Computed values

r2SCAN gives Nd5Tl3 (I4/mcm) a net non-4f spin moment including spin–orbit interaction of 0.75 μB per formula unit.